Computed values

formula  symmetry  functional  V/N [A^3/atom]
Ag2InGaTe2Se2  C2  r²SCAN+rVV10  28.8